crystal, symmetry, functional, result
POF, P4_12_12, DFT (r2SCAN), unit cell volume 189.6 Å³; number of formula units Z 4
half-Heusler TaFeSb, -, DFT (r2SCAN), cell volume 207.1 Å³; number of formula units Z 4
AlHf3N5, P6_3/mmc, DFT (r2SCAN), cell volume (Z = 2) 209.7 Å³; volume per atom 11.65 Å³
gallium niobate, F-43m, hybrid DFT (HSE06), volume of the unit cell 595.0 Å³; number of formula units Z 4
CuF, F-43m, r²SCANh, conventional cell volume (Z = 4) 109.6 Å³
Ca2TiSnO6, Pmm2, DFT (PBE), cell volume V (10 atoms) 130.6 Å³
In4S4TeSe, C2/m, HISS+SOC, conventional cell volume (20 atoms) 510.3 Å³
AlB2-type MnB2, P6/mmm, DFT (r2SCAN), cell volume (Z = 1) 23.61 Å³